We ran r²SCAN on C54-TiSi2(111) contact on Si(001) with Zr_Ti at the interface (1.12×10¹⁴/cm²) (remark: an idealized interface; this method failed its lab check) and found that its electron SBH is 0.32 eV and its Schottky barrier height for holes is 0.46 eV. We ran HSE06 on NaLa3SiS7 [P63] and found that its calculated VBM–CBM gap is 2.92 eV. We ran r²SCAN on a (001) slab of tetragonal platinum(II) sulfide (top layer a half layer of Pt, then S) and found that its surface energy is 1.26 J/m². We ran HSEsol on Pb(Mg) (site 1 of 5) in tetragonal intermetallic Mg12In3Bi [#123] (1 out of 24) and found that its mean density of states in a window of roughly ±0.4 eV centred on E_F is 0.335 states/eV per atom. We ran r²SCAN on wurtzite-stannite Cu2CdSiSe4 and found that its calculated smallest direct gap is 0.795 eV. When monoclinic magnesium tin telluride Mg3SnTe4 [#13] is calculated with r2SCAN + SOC, the E_g (r2SCAN+SOC) is 0.67 eV. We ran optB86b-vdW on cubic intermetallic Mn3Cu [#221] and found that its mean density of states in a window of roughly ±0.2 eV centred on E_F is 1.545 states/eV per atom, its Fermi velocity averaged over the Fermi surface is 2.287 10⁵ m/s, its spin polarisation in the vicinity of the Fermi level is 37.25 % and its largest single-site spin moment (m_max) is 0.469 μB. When a (010) slab of orthorhombic dibarium silicide [#62] (thickness t = 13.2 Å) is calculated with TASK, the E_vac − E_VBM is 1.75 eV. We ran HSE12 on cubic TiPH [#216] and found that its volume per atom is 14.1 Å^3/atom. When PdH2I4 [P-1] is calculated with r2SCAN+rVV10, the ΔH_f is -0.06 eV per atom. When rhombohedral HeSc7As7 [#146] (without spin polarization) is calculated with r²SCAN, the ΔH_f is -1.33 eV per atom. We ran r2SCAN+rVV10 on CdI2-type magnesium iodide [#164] and found that its density ρ is 4.49 g/cm³, its E_hull (compound itself excluded from the hull) is -654 meV/atom and its crystal binding energy relative to isolated atoms is 2.80 eV per atom. Measurements on it find a density of 4.43 g/cm³ (298 K) and a cohesive energy of 174.3 kcal/mol (298 K).